## MgGa2As2S4 (P-3m1)
r²SCAN+rVV10 results
magnetic moment per formula unit: 0.00 μB

## molybdenum trioxide (Pc, no. 7)
DFT-r2SCAN results
magnetic moment: 0.00 μB per formula unit